Computed values

formula; space group; theory; result
Rb2MgF2I2; I4/mmm; SevenNet-0 (machine-learned potential); cell volume V (14 atoms) 407.0 Å³
SrPd2P2; P4/mmm, tetragonal; PBEsol; "cell volume V 86.81 Å³; number of formula units Z 1"
WSi3C4; P3m1, trigonal; PBE; "cell volume V 89.05 Å³; number of atoms in the cell 8"
Fe3Ni; Cmmm; PBEsol; cell volume V (8 atoms) 86.94 Å³
EuSnF7; P2_1/c, monoclinic; r2SCAN; "volume of the unit cell 545.8 Å³; number of atoms in the cell 36; volume per atom 15.16 Å³"
In5BAs2Sb4; P3m1, trigonal; PET-OMat-S (machine-learned potential); conventional cell volume (Z = 1) 380.0 Å³
Zr2Nb2C3; C2/m; r²SCAN+rVV10; "unit cell volume 191.9 Å³; number of atoms in the cell 14"
IrPdGeSi; Pmn21; r2SCAN; volume of the conventional unit cell (Z = 2) 121.0 Å³